Simulation summary

Calculations on SmNi2Sb2 (P4/nmm, No. 129) with r2SCAN yield a mean Ni 2p3/2 core-level shift due to screening of -0.03 eV.

Calculations on LaNi2Bi2 (P4/nmm, No. 129) (element: Ni) with r2SCAN yield a mean Ni 2p3/2 core-level shift due to screening of -0.06 eV.

With r2SCAN, we obtain for LaNi4In (Cmmm, No. 65) (element: Ni) a mean Ni 2p3/2 core-level shift due to screening of -0.26 eV.